DFT results

When hexagonal SrMgAg2 in P63/mmc, no. 194 is calculated with r²SCAN, the Ag 4d orbital occupancy per atom is 9.9 and the occupied Ag 4d band center relative to the Fermi level is -5.16 eV.
We ran r2SCAN shifted to the HSE06 gap + spin-orbit coupling on tetragonal PbS (lead(II) sulfide) in I4/mmm, no. 139 and found that its calculated E_onset − E_g is 0.60 eV, its photon energy at which the direct absorption coefficient reaches 10 μm⁻¹ is 1.76 eV, its direct optical absorption coefficient α at λ = 589 nm is 14 per μm and its ideal solar cell efficiency η (thickness L = 0.5 μm, direct absorption) is 16.4 %.
We ran r²SCAN on monoclinic K3Mg3Mn2Zn7SbP8 in Cm, no. 8 and found that its formation energy is -0.5 eV per atom.
When orthorhombic NbPdPt in Pmmm, no. 47 is calculated with r²SCAN, the real permittivity ε′ at 633 nm is 5.4 and the imaginary part of the dielectric function at 633 nm is 23.